r2SCAN gives Gd2CI (P6_3/mmc) a cell volume V of 188.7 Å³, a number of formula units Z of 2 and a volume per atom of 23.59 Å³.
LDA predicts that Hg2SSe (Cm) has a unit cell volume of 422.6 Å³, a number of formula units Z of 4 and a volume per atom of 26.41 Å³.